First-principles data

Compound  Symmetry  Method  Cell volume V (34 atoms) [Å³]  Volume per atom [Å³]
Na2Lu2B2TeO10  P21/c  r2SCAN+rVV10  392.0  11.53